- C34H28N6O2 (space group P-1): r2SCAN+rVV10 2p orbital population per N atom (occupied states) 3.6, VBM-referenced center of mass of the occupied N 2p partial DOS -3.14 eV
- ZnBeI4 (space group I222): r2SCAN+rVV10 shortest Be–I bond length 2.44 Å, shortest Zn–I bond length 2.61 Å